DFT results

Formula, Space group, Theory, Energy above the convex hull [meV per atom], Crystal binding energy relative to isolated atoms [eV per atom], Electronic density of states at the Fermi level N(EF) [per eV per atom], Bare Sommerfeld coefficient [mJ/(mol K²)], Density [g/cm3]
Pd2Zn5, C2/c, r2SCAN meta-GGA, 33, 2.60, 0.28, 4.69, 9.12
FeMnTi₂, P4/mmm, r2SCAN meta-GGA, 18, 4.48, 0.61, 5.76, 6.58